Simulation summary

Crystal; Space group; Functional; Net magnetic moment [μB/formula unit]
TiRu7O16; Immm; DFT (r2SCAN); 1.96